Computed values

LiCa2C3H (P4/mbm) was studied in r²SCAN + SOC, where its r2SCAN gap with the coupling equals 1.56 eV.

GaInZnPd (Cm) was studied in r2SCAN, where its states at the Fermi level per eV per atom of its element (Pd 4d) equals 0.13, its states at the Fermi level per eV per atom of its element (Zn 3d) equals 0.007, its states at the Fermi level per eV per atom of its element (In 5s) equals 0.079, its states at the Fermi level per eV per atom of its element (In 5p) equals 0.22, its states at the Fermi level per eV per atom of its element (Ga 4s) equals 0.064 and its states at the Fermi level per eV per atom of its element (Ga 4p) equals 0.32.

Within LDA, CoRhNb2(110) (P4/mmm) (d_slab = 7.9 Å) is found to have a density of states within about 0.2 eV of the Fermi level of 1.105 states/eV per atom.

A Mg atom occupying an Al lattice site in AlGaSr2Se5 (Cmc2_1) was studied in r²SCAN+rVV10 with HSE06 band edges (remark: further charges may be stable), where its unpaired electrons (charge 0) equals 1 and its unpaired electrons (charge -1) equals 0.00.

AlInMg5 (C2/c) was studied in r2SCAN, where its unscreened plasma energy of free electrons equals 6.11 eV, its least unscreened plasma energy over polarisations equals 5.64 eV, its lowest plasmon equals 11.73 eV, its plasmonic quality −ε1/ε2 at 633 nm equals 1.6, its sunlight absorbed by an opaque piece equals 17 % and its daylight through a 10 nm film equals 15 %.

Co2ZnGe (Fm-3m) was studied in r2SCAN, where its density equals 9.22 g/cm³, its energy above competing phases equals 50 meV/atom, its cohesive energy equals 3.73 eV/atom and its states at Fermi level equals 0.34 per eV per atom.

Within r²SCAN + SOC, CuMo2SbO8 (C2/c) (remark: The undoped crystal's own electrons and holes change the coefficient by 10 μV/K or more up to 10¹⁹ per cm³ at 600 K and up to 10²⁰ at 900 K, and the second set's often at heavier doping and lower temperature too. Those values, of which some even have their sign reversed, hang on the gap, and on giving electrons and holes the same relaxation time. r2SCAN usually makes a gap too narrow. HSE06 gives these bands a gap of 1.51 eV; The holes are so heavy that they may hop rather than move in bands, which the calculation assumes) is found to have a undoped conductivity over relaxation time (600 K) of 0.011 ×10¹⁸ per Ω m s and a undoped conductivity over relaxation time (900 K) of 0.15 ×10¹⁸ per Ω m s.

Within evGW0@r²SCAN, Hf2TeSeH2I2 (Pm) is found to have a calculated band gap of 2.5 eV.

Within r2SCAN, a neutral Se self-interstitial in NiAs-type magnesium selenide (Se-rich environment, 36 atoms per supercell) is found to have a defect formation energy of 2.5 eV.

K4FrCl5 (Immm) was studied in r²SCAN+rVV10, where its mean Bader charge (Fr) equals 0.85 e, its mean Bader charge (K) equals 0.86 e and its mean Bader charge (Cl) equals -0.86 e.

Within r2SCAN, SnPdEr(001) (Pnma) (top layer Er, then PdSn) is found to have an outer atoms move out from slab middle (Er) of -0.43 Å.

Ba7MnB6O18 (R-3) was studied in r²SCAN+U (remark: without LO-TO splitting), where its top optical phonon equals 1311 cm⁻¹.

CuNH3Cl (I2_13) was studied in r²SCAN+rVV10, where its mean electron mass equals 0.55 electron masses.

CrLaSi2 (Cmcm) was studied in SevenNet-0 (machine-learned potential) (remark: not the ground state), where its lowest optical phonon at the zone centre (negative if imaginary) equals 71.07 cm⁻¹.

Ga5CoU (P4/mmm) was studied in PET-OMat-S (machine-learned potential), where its energy of formation equals -0.3 eV per atom.

Within r²SCAN+U, a chemically disordered alloy of Sr2V0.625Sn0.375O4 (I4/mmm) is found to have a mean sizes of spin moments in atomic spheres (V) of 0.78 μB.

Within PET-OMAD-S (machine-learned potential), Ru3MoGe2 (P4/mmm) is found to have a shear modulus (Hill average) of 113.0 GPa, a Young's modulus (Hill average) of 294.2 GPa, an elastic constant C11 of 418.2 GPa, an elastic constant C12 of 136.9 GPa, an elastic constant C13 of 187.5 GPa and an elastic constant C33 of 372.6 GPa.

the cubic NbN (100)/cubic K2O (111) interface was studied in r²SCAN+rVV10 (remark: this method failed a lab check: work of separation), where its work of separation equals 0.38 J/m².

Within r²SCAN + SOC, holes in cubic aluminum arsenide is found to have a Seebeck coefficient at 300 K (doping 1e+18 per cm³) of 499 μV/K, a Seebeck coefficient at 300 K (doping 1e+19 per cm³) of 305 μV/K, a Seebeck coefficient at 300 K (doping 1e+20 per cm³) of 140 μV/K and a Seebeck coefficient at 300 K (doping 1e+21 per cm³) of 52 μV/K.

Within r2SCAN, SnCdRb2Te4 (I-42m) is found to have a volume of 37 Å³ per atom.

Within LAK, LuCsCl2Br2 (R3m) is found to have a calculated smallest direct gap of 5.060 eV.

Ca6AsN2Br3 (C2/m) was studied in r²SCAN + SOC, where its valence spin splitting equals 0.00 meV, its valence spin splitting coefficient α equals 0.00 eV Å, its conduction spin splitting equals 0.00 meV and its conduction spin splitting coefficient α equals 0.00 eV Å.

ordered Mg0.5Cd0.5O (Pmmn) was studied in r2SCAN, where its highest polar longitudinal frequency equals 623 cm-1.

Br vacancy in LiSn2BrCl4 (C2/m) was studied in r²SCAN+rVV10 with HSE06 band edges (remark: By its imaginary polar vibration the perfect crystal would distort at 0 K, and these numbers are for the undistorted form), where its transition level above valence band (+1/-1) equals 2.29 eV and its transition level below conduction band (+1/-1) equals 1.14 eV.

Within r²SCAN+rVV10, NpK3Sb2Se6 (C2/m) is found to have an electrons per atom (filled shells, K 3p) of 6.0, a band centre from the valence band top (filled shells, K 3p) of -14.31 eV, an electrons per atom (filled shells, Np 6d) of 1.9, an electrons per atom (filled shells, Np 5f) of 4.2, a band centre from the valence band top (filled shells, Np 5f) of -0.31 eV and an electrons per atom (filled shells, Sb 5s) of 2.0.

Within HSEsol, SrCoPdO6 (P-31m) (+2% uniaxial strain along [0001]) is found to have a largest spin moment on one atom of 1.070 μB.

Within r²SCAN+rVV10, Cs2Y2Bi2S (I4/mmm) is found to have a reflectance (450 nm) of 31 %, a reflectance (550 nm) of 30 %, a reflectance (633 nm) of 30 % and a reflectance (650 nm) of 31 %.

Within HSE06, thallium(I) selenite (P-3) is found to have a calculated band gap of 3.1 eV.

Cu2O(SeO3) (P213) was studied in r²SCAN+U, quasi-harmonic to first order, where its mean linear thermal expansion at 300 K by r2SCAN+U equals 8.3 10⁻⁶/K, its mean linear thermal expansion from 300 to 1000 K by r2SCAN+U equals 9.6 10⁻⁶/K, its mean Grüneisen parameter at 300 K by r2SCAN+U equals 0.66 and its thermal pressure coefficient at 300 K by r2SCAN+U equals 1.66 MPa/K.

Within r2SCAN, TaNi3Pt4 (I4/mmm) is found to have an elastic constant (C11) of 344 GPa, an elastic constant (C12) of 193 GPa, an elastic constant (C13) of 188 GPa, an elastic constant (C33) of 324 GPa, an elastic constant (C44) of 121 GPa and an elastic constant (C66) of 145 GPa.

Within the RPA on formation and cohesion (on r²SCAN's orbitals), B2AsP (I-42d) (remark: from grey As) is found to have a formation energy by the RPA of -0.33 eV per atom.

Cs2Bi2NpS6 (C2/m) was studied in r²SCAN+rVV10, where its largest spin moment within a sphere equals 2.94 μB.